At the GFN1-xTB (tight binding) level, GeSi5N8 in F-43m, No. 216 shows a unit cell volume of 517.1 Å³, a number of formula units Z of 4 and a volume per atom of 9.233 Å³.

At the revTPSS level, lillianite Bi2Pb3S6 shows a cell volume V of 1141 Å³ and a number of atoms in the cell of 44.